YZrRu (P-62m) / r²SCAN / nearest neighbours (Zr–Ru) 2.65 Å / nearest neighbours (Y–Ru) 2.92 Å
YPdPtIn (P6_3mc) / r²SCAN / nearest neighbours (Pt–In) 2.74 Å / nearest neighbours (Pd–In) 2.75 Å / nearest neighbours (Y–Pt) 3.00 Å
Bi2TeI (R-3m) / r²SCAN+rVV10 / nearest neighbours (Bi–Bi) 3.03 Å / nearest neighbours (Bi–Te) 3.04 Å / nearest neighbours (Bi–I) 3.28 Å
Ti2Zn3 (I4/mmm) / r²SCAN / nearest neighbours (Zn–Zn) 2.63 Å / nearest neighbours (Ti–Zn) 2.78 Å
SrAgScS3 (P21/m) / r²SCAN / nearest neighbours (Ag–S) 2.48 Å / nearest neighbours (Sc–S) 2.58 Å / nearest neighbours (Sr–S) 2.99 Å
CaMg2MoN4 (Pmn2_1) / r²SCAN / nearest neighbours (Mo–N) 1.85 Å / nearest neighbours (Mg–N) 2.08 Å / nearest neighbours (Ca–N) 2.33 Å
InSb3Te6 (P21/m) / r²SCAN+rVV10 / nearest neighbours (Sb–Te) 2.82 Å / nearest neighbours (In–Te) 2.85 Å
HfTiNb3 (Cmcm) / r²SCAN / nearest neighbours (Ti–Nb) 2.81 Å / nearest neighbours (Nb–Nb) 2.82 Å / nearest neighbours (Hf–Nb) 2.89 Å
FeVTe4 (C2/m) / r²SCAN+rVV10 / nearest neighbours (Fe–Te) 2.63 Å / nearest neighbours (V–Te) 2.70 Å
Ti2FeRh (P4/mmm) / r²SCAN / nearest neighbours (Ti–Fe) 2.58 Å / nearest neighbours (Ti–Rh) 2.68 Å
MoFe2B4 (Immm) / r²SCAN / nearest neighbours (B–B) 1.78 Å / nearest neighbours (Fe–B) 2.10 Å / nearest neighbours (Mo–B) 2.34 Å
AgInAl4Se8 (C2) / r²SCAN+rVV10 / nearest neighbours (Al–Se) 2.35 Å / nearest neighbours (Ag–Se) 2.61 Å / nearest neighbours (In–Se) 2.61 Å
Cu3(SeO3)2I2 (C2/m) / r²SCAN+rVV10 / nearest neighbours (Se–O) 1.67 Å / nearest neighbours (Cu–O) 1.92 Å / nearest neighbours (Cu–I) 2.56 Å
Am2MoN4 (Fddd) / r²SCAN / nearest neighbours (Mo–N) 1.86 Å / nearest neighbours (Am–N) 2.35 Å
MoTe2 (C2/m) / r²SCAN+rVV10 / nearest neighbours (Mo–Te) 2.69 Å
C19H15ClN2O (P-1) / r²SCAN+rVV10 / nearest neighbours (C–Cl) 1.74 Å
TlSnAsTe3 (P21/m) / r²SCAN+rVV10 / nearest neighbours (As–Te) 2.60 Å / nearest neighbours (Sn–Te) 3.02 Å / nearest neighbours (Tl–Te) 3.33 Å
Na5YbTaP4 (Cc) / r²SCAN / nearest neighbours (Ta–P) 2.37 Å / nearest neighbours (Na–P) 2.81 Å / nearest neighbours (Yb–P) 2.84 Å
W3Mo (Cm) / r²SCAN / nearest neighbours (Mo–Mo) 2.74 Å / nearest neighbours (W–Mo) 2.74 Å
Ba8Sb5H (I-4) / r²SCAN+rVV10 / nearest neighbours (Ba–Sb) 3.41 Å / nearest neighbours (Ba–H) 3.44 Å
PdPtGe (F-43m) / r²SCAN / nearest neighbours (Pd–Ge) 2.52 Å / nearest neighbours (Pt–Ge) 2.52 Å
Ba6RhPd2Au (R3) / r²SCAN / nearest neighbours (Ba–Rh) 3.06 Å / nearest neighbours (Ba–Pd) 3.18 Å / nearest neighbours (Ba–Au) 3.32 Å
Sr3Pd2Sn9 (Immm) / r²SCAN / nearest neighbours (Pd–Sn) 2.81 Å / nearest neighbours (Sn–Sn) 3.02 Å / nearest neighbours (Sr–Sn) 3.41 Å
NaRa4B3N6 (Im-3m) / r²SCAN / nearest neighbours (B–N) 1.35 Å / nearest neighbours (Na–N) 2.71 Å / nearest neighbours (Ra–N) 2.95 Å
LaNbNi2Sn2 (Pmn21) / r²SCAN / nearest neighbours (Nb–Ni) 2.39 Å / nearest neighbours (Ni–Sn) 2.54 Å / nearest neighbours (La–Ni) 2.84 Å
Li2AgRuF8 (Cmmm) / r²SCAN / nearest neighbours (Ru–F) 1.87 Å / nearest neighbours (Li–F) 1.92 Å / nearest neighbours (Ag–F) 2.07 Å
Zn11InGa (C2/m) / r²SCAN / nearest neighbours (Zn–Zn) 2.54 Å / nearest neighbours (Zn–Ga) 2.67 Å / nearest neighbours (Zn–In) 2.96 Å
Ni4Rh2Pt3 (C2/m) / r²SCAN / nearest neighbours (Ni–Pt) 2.55 Å / nearest neighbours (Ni–Rh) 2.61 Å
Ta6Nb5Ir (Immm) / r²SCAN / nearest neighbours (Ta–Ir) 2.80 Å / nearest neighbours (Ta–Nb) 2.81 Å
Ca2AlVO6 (P2_1/c) / r²SCAN / nearest neighbours (V–O) 1.87 Å / nearest neighbours (Al–O) 1.89 Å / nearest neighbours (Ca–O) 2.35 Å
Y2Co2B2C (C2/m) / r²SCAN / nearest neighbours (Co–C) 1.78 Å / nearest neighbours (Co–B) 1.99 Å / nearest neighbours (Y–C) 2.47 Å
Ti3Ta3Ir2 (R32) / r²SCAN / nearest neighbours (Ti–Ta) 2.53 Å / nearest neighbours (Ta–Ir) 2.82 Å